NiAs-type ScTe by r2SCAN meta-GGA -> cell volume V 102.7 Å³, number of formula units Z 2
InGaTe2 (I222) by GGA-PBEsol -> cell volume V 454.6 Å³, number of formula units Z 4
Sc3Co2Ni7 (R-3m) by r2SCAN meta-GGA -> cell volume V (hexagonal axes) 466.9 Å³, number of formula units Z 3
InGaY4Sb6 (Cm) by r2SCAN meta-GGA -> cell volume V 841.2 Å³, number of atoms in the cell 24, volume per atom 35.05 Å³
Sc2Si3 (Fdd2) by SevenNet-0 (machine-learned potential) -> cell volume V 670.7 Å³, number of atoms in the cell 40
hcp Nb (P6_3/mmc) by HSE06 hybrid DFT -> cell volume V (2 atoms) 36.77 Å³
HfZrTa3NbC6 (Cm) by GGA-PBEsol -> cell volume V (24 atoms) 274.2 Å³, volume per atom 11.42 Å³
Li2AuSi (F-43m) by GGA-PBEsol -> cell volume V 217.1 Å³, number of atoms in the cell 16
Hf6HgBi2 (P-62m) by GGA-PBEsol -> cell volume V 198.9 Å³, number of atoms in the cell 9
CoSO3·5H2O (P1) by r²SCAN+rVV10 -> cell volume V 162.4 Å³, number of formula units Z 1, volume per atom 8.120 Å³
BaZnBe2(BO3)2F2 (P-3) by r2SCAN meta-GGA -> cell volume V (Z = 1) 140.7 Å³
Hf2TaBi (P4/mmm) by r2SCAN meta-GGA -> cell volume V 85.40 Å³, number of atoms in the cell 4
Cd2Zn2SiGeS8 (C2/m) by PET-MAD-S 1.6+D3(BJ) (machine-learned potential) -> cell volume V 545.6 Å³, number of formula units Z 2, volume per atom 19.49 Å³
WAl5 (R32) by OFR2 -> cell volume V (hexagonal axes, 18 atoms) 270.4 Å³
SnZrSi2O7 (C2) by r2SCAN meta-GGA -> cell volume V 281.2 Å³, number of atoms in the cell 22
Al2CF2 (R-3m) by r²SCAN+D3(BJ) -> cell volume V (hexagonal axes, Z = 3) 154.8 Å³
NaPd2 (Fd-3m) by vdW-DF3-opt1 -> cell volume V 422.2 Å³, number of formula units Z 8
MoWGe4 (Cmmm) by PET-MAD-S 1.6 (machine-learned potential) -> cell volume V 180.3 Å³, number of formula units Z 2, volume per atom 15.03 Å³
TiPbCSn (Pmm2) by MACE-MPA-0 (machine-learned potential) -> cell volume V 86.17 Å³, number of formula units Z 1
Pb2CdSnTe4 (R3m) by GGA-PBEsol -> cell volume V (hexagonal axes, 24 atoms) 747.1 Å³
Hg3STe2 (Imm2) by optPBE-vdW -> cell volume V (12 atoms) 406.1 Å³
C2H6IN (Pbca) by rVV10 -> cell volume V (Z = 8) 945.1 Å³
Y6GeTe3Se2 (C2/m) by r2SCAN meta-GGA -> cell volume V 647.6 Å³, number of formula units Z 2, volume per atom 26.98 Å³
Mo3Pd2N (P4132) by PET-MAD-S 1.6 (machine-learned potential) -> cell volume V (Z = 4) 317.2 Å³
SrAl2Ge2 (P-3m1) by r2SCAN meta-GGA -> cell volume V (5 atoms) 115.2 Å³
FeB-type YPt by r2SCAN meta-GGA -> cell volume V 176.5 Å³, number of atoms in the cell 8
ScRuZn5 (P4/mmm) by r2SCAN meta-GGA -> cell volume V (7 atoms) 116.2 Å³
geikielite (MgTiO3) by r2SCAN meta-GGA -> cell volume V (hexagonal axes) 306.0 Å³, number of formula units Z 6
GaAl3As4 (Amm2) by GFN1-xTB (tight binding) -> cell volume V 355.8 Å³, number of formula units Z 2
W2Mo (P-3m1) by GGA-PBEsol -> cell volume V (Z = 1) 46.73 Å³, volume per atom 15.58 Å³
SrAlO2F (P63/mmc) by r2SCAN meta-GGA -> cell volume V (30 atoms) 343.2 Å³, volume per atom 11.44 Å³
Ag2SrSnSe4 (I-42m) by r2SCAN meta-GGA -> cell volume V (16 atoms) 433.0 Å³